DFT results

compound & symmetry & method & reflectance (450 nm) [%] & reflectance (550 nm) [%] & reflectance (633 nm) [%] & reflectance (650 nm) [%] \\
\hline
LaNiCu$_{2}$Al$_{4}$ & R-3m, #166 & r²SCAN & 51 & 52 & 52 & 51 \\
Au$_{8}$In$_{2}$Ge & Immm, #71 & r²SCAN & 63 & 70 & 73 & 73 \\
YMg6Hf & Cmmm & r²SCAN & 55 & 56 & 59 & 59 \\
Ta4Nb5Rh & P4/mmm & r²SCAN & 49 & 60 & 67 & 68 \\
hcp europium & - & r²SCAN & 50 & 49 & 50 & 50 \\
Y2MgAg3 & P-3m1 & r²SCAN & 35 & 51 & 59 & 60 \\
Dy$_{2}$PtAl$_{6}$Si$_{4}$ & R-3m, #166 & r²SCAN & 44 & 53 & 54 & 53 \\
YPdZnSi$_{2}$ & I-4m2, #119 & r²SCAN & 47 & 47 & 55 & 54 \\
intermetallic BaMgAgZn2 & Imm2, No. 44 & r²SCAN & 63 & 57 & 74 & 75 \\
SrHgAl & Imm2, #44 & r²SCAN & 51 & 57 & 58 & 56 \\
La$_{3}$Rh$_{2}$Cu$_{4}$ & C2/m, #12 & r²SCAN & 53 & 57 & 55 & 55 \\
Ni$_{8}$GaAs$_{2}$ & Immm, #71 & r²SCAN & 46 & 57 & 61 & 61 \\
CaNbVIr$_{2}$ & I-4m2, #119 & r²SCAN & 41 & 47 & 46 & 45 \\
Co$_{2}$RuGaC & P4/mmm, #123 & r²SCAN & 47 & 52 & 55 & 56 \\
SrRh$_{2}$InSn & P4/nmm, #129 & r²SCAN & 55 & 53 & 61 & 62 \\
Heusler Fe2TiSn & Fm-3m & r²SCAN & 50 & 44 & 47 & 48 \\